When Mo3Nb2Ta in P4/mmm is calculated with r²SCAN, the energy width ΔE of the hyperbolic window is 0.00 eV and the mean ε2 over 800–2500 nm (interband only, no Drude term) is 32. We ran HSE06 with spin–orbit coupling on holes in MgSr2BaSi2O8 in P-3m1 and found that its 600 K Seebeck coefficient when doped to 1e+18 carriers per cubic centimeter is 817 μV/K, its 600 K Seebeck coefficient when doped to 1e+19 carriers per cubic centimeter is 619 μV/K, its 600 K Seebeck coefficient when doped to 1e+20 carriers per cubic centimeter is 421 μV/K and its 600 K Seebeck coefficient when doped to 1e+21 carriers per cubic centimeter is 226 μV/K. When CuNiSc in Cmcm is calculated with r²SCAN, the G is 44.9 GPa, the Young modulus is 120 GPa, the Poisson's ratio is 0.34, the theoretical density is 6.38 g cm⁻³, the hydrostatic bulk modulus is 125 GPa and the Ranganathan–Ostoja-Starzewski anisotropy index is 0.40. We ran r2SCAN+rVV10 on SrRhBi in Pnma and found that its L* (CIELAB colour) is 64, its a* is 8, its CIELAB b* (+ yellow, − blue) is -1 and its CIELAB chroma C* is 8. When Ru(0001) in contact with TiO2-terminated BaTiO3(001) is calculated with r2SCAN+rVV10 with HSE06 band edges, the electron Schottky barrier is 0.20 eV. When BiYNa2Te3Se in Pm is calculated with r²SCAN, the mean atomic volume is 31.0 Å^3/atom. We ran r2SCAN+rVV10 on an antiperovskite Ti3InN(100)/cubic SrS(100) junction (remark: this method failed a lab check: work of separation) and found that its work of separation (WoS) is 1.21 J m-2. When Bi3TlF10 in Fm-3m is calculated with r²SCAN, the energy spacing of the two uppermost valence bands is 0.00 eV.